orthorhombic Sr₂MgAs₂ (Cmc2₁, orthorhombic) (at 600 kelvin) was studied in r²SCAN+rVV10, where its lattice thermal conductivity within one 100 nm grain (a) equals 1.4 W/(m K), its lattice thermal conductivity within one 100 nm grain (b) equals 0.79 W/(m K) and its lattice thermal conductivity within one 100 nm grain (c) equals 1.1 W/(m K).
orthorhombic Zn₂(SeO₃)F₂ (Pnma, orthorhombic) (at 600 kelvin) was studied in DFT-r2SCAN, where its lattice thermal conductivity within one 100 nm grain (a) equals 1.5 W/(m K), its lattice thermal conductivity within one 100 nm grain (b) equals 2.3 W/(m K) and its lattice thermal conductivity within one 100 nm grain (c) equals 1.4 W/(m K).
tetragonal MgMnInO₄ (P4₁22, tetragonal) (at 300 kelvin) was studied in r²SCAN+U, where its lattice thermal conductivity within one 100 nm grain (a) equals 8.2 W/(m K), its lattice thermal conductivity within one 100 nm grain (b) equals 8.2 W/(m K) and its lattice thermal conductivity within one 100 nm grain (c) equals 6.0 W/(m K).
Within DFT-r2SCAN, barytocalcite BaCa(CO₃)₂ (at 300 kelvin) is found to have a lattice thermal conductivity within one 100 nm grain (a) of 1.2 W/(m K) and a lattice thermal conductivity within one 100 nm grain (c) of 0.92 W/(m K).
gamma-eucryptite (LiAlSiO₄) (Pc, monoclinic) (at 300 kelvin) was studied in DFT-r2SCAN, where its lattice thermal conductivity within one 100 nm grain (a) equals 4.3 W/(m K), its lattice thermal conductivity within one 100 nm grain (b) equals 6.2 W/(m K) and its lattice thermal conductivity within one 100 nm grain (c) equals 4.5 W/(m K).
CaCu(SeO3)2 (C2/c) (at 600 K) was studied in DFT-r2SCAN, where its lattice thermal conductivity within one 100 nm grain (a) equals 1.1 W/(m K), its lattice thermal conductivity within one 100 nm grain (b) equals 2.3 W/(m K) and its lattice thermal conductivity within one 100 nm grain (c) equals 1.6 W/(m K).
Within DFT-r2SCAN, NZP-type SrTi₄(PO₄)₆ (at 300 kelvin) is found to have a lattice thermal conductivity within one 100 nm grain (a) of 1.3 W/(m K), a lattice thermal conductivity within one 100 nm grain (b) of 1.3 W/(m K) and a lattice thermal conductivity within one 100 nm grain (c) of 1.5 W/(m K).
Within r²SCAN+rVV10, trigonal ordered CdSe₀.₅S₀.₅ (P3m1, trigonal) (at 300 kelvin) is found to have a lattice thermal conductivity within one 100 nm grain (a) of 3.4 W/(m K), a lattice thermal conductivity within one 100 nm grain (b) of 3.4 W/(m K) and a lattice thermal conductivity within one 100 nm grain (c) of 2.9 W/(m K).
Within r²SCAN+U, Y2CrSbO7 (Imma) (at 300 K) is found to have a lattice thermal conductivity within one 100 nm grain (a) of 2.8 W/(m K), a lattice thermal conductivity within one 100 nm grain (b) of 3.0 W/(m K) and a lattice thermal conductivity within one 100 nm grain (c) of 2.6 W/(m K).
Within DFT-r2SCAN, monoclinic EuAl₃(BO₃)₄ (C2, monoclinic) (at 600 kelvin) is found to have a lattice thermal conductivity within one 100 nm grain (a) of 3.2 W/(m K), a lattice thermal conductivity within one 100 nm grain (b) of 3.2 W/(m K) and a lattice thermal conductivity within one 100 nm grain (c) of 3.1 W/(m K).
Within r²SCAN+rVV10, tetragonal BaGaAlS₄ (P4/nbm, tetragonal) (at 300 kelvin) is found to have a lattice thermal conductivity within one 100 nm grain (a) of 1.7 W/(m K), a lattice thermal conductivity within one 100 nm grain (b) of 1.7 W/(m K) and a lattice thermal conductivity within one 100 nm grain (c) of 5.7 W/(m K).
monoclinic InGa₂MoO₆ (C2/c, monoclinic) (at 600 kelvin) was studied in r²SCAN+U, where its lattice thermal conductivity within one 100 nm grain (a) equals 4.3 W/(m K), its lattice thermal conductivity within one 100 nm grain (b) equals 5.3 W/(m K) and its lattice thermal conductivity within one 100 nm grain (c) equals 6.7 W/(m K).